trigonal Ba2IrVS6 (barium iridium vanadium sulfide) [P-3m1]
functional: r2SCAN+rVV10
largest atomic moment: 0.69 μB
magnetisation: 0.00 T
lead of parallel spins over the best other order: 6 meV per magnetic atom